Computed values

With DFT (r2SCAN), we obtain for ZrTi3Sb2 (I4mm) a conventional cell volume of 237.7 Å³ and a number of atoms in the cell of 12. With DFT (r2SCAN), we obtain for LiBi2AuSe4 (C2/c) a conventional cell volume (32 atoms) of 843.8 Å³. With DFT (LDA), we obtain for PdCu$_4$Sb (#216) a conventional cell volume (24 atoms) of 316.4 Å³. Calculations on Hf3AgCu2 (P4/mmm) with SevenNet-l3i5 (machine-learned potential) yield a conventional cell volume of 106.8 Å³, a number of atoms in the cell of 6 and a volume per atom of 17.80 Å³. With CHGNet 0.3.0 (machine-learned potential), we obtain for MnFePtCo (#99) a conventional cell volume (4 atoms) of 52.27 Å³. Calculations on Mg$_3$AgCu$_2$ (#123) with MACE-MPA-0 (machine-learned potential) yield a conventional cell volume of 99.43 Å³, a number of atoms in the cell of 6 and a volume per atom of 16.57 Å³. Calculations on Mo$_2$WGe$_2$ (#127) with DFT (r2SCAN) yield a conventional cell volume (Z = 2) of 151.8 Å³. With DFT-PBEsol, we obtain for Co$_3$Ni$_5$ (#123) a conventional cell volume of 83.00 Å³ and a number of formula units Z of 1.